We ran DFT-r2SCAN on ScHf4NbTc2O [P4/mmm] and found that its total magnetic moment is 0.00 μB per formula unit.